DFT results

Within r2SCAN+rVV10, Pd(AsF₆)₂ (space group P-1) is found to have an average volume of palladium atoms by Bader partitioning of 15.6 Å^3, an average volume of arsenic atoms by Bader partitioning of 5.2 Å^3 and an average volume of fluorine atoms by Bader partitioning of 13.7 Å^3.
Within r2SCANh, ordered Mg₀.₅Hg₀.₅O (space group R-3m) is found to have a formation energy from the elements of -1.7 eV/atom.